r2SCAN+U predicts that CrK$_3$O$_8$P$_2$ in C2/m, no. 12 has a valence-band separation E$_{v1}$ − E$_{v2}$ within the VBM spin channel of 0.06 eV. r2SCAN meta-GGA gives Ba$_2$MgO$_6$U in Fm$\bar{3}$m, no. 225 an average Bader volume per Ba atom of 22.6 Å3, an average Bader volume per Mg atom of 4.7 Å3, an average Bader volume per U atom of 13.5 Å3 and an average Bader volume per O atom of 14.0 Å3. r2SCAN meta-GGA predicts that NbNiTa in Ima2, no. 46 has an atomic volume of 15.5 A^3/atom. r2SCAN+U predicts that Pb2MnV2O8(OH) in P21/m has a logarithmic volume derivative of the magnetic moment of 0.09 and a bulk modulus (K) of 68.7 GPa.